Simulation summary

crystal & space group & functional & total magnetic moment [μB per formula unit] \\
\hline
FeCeSrBaO6 & F-43m & PBEsol+SOC & 2.00 \\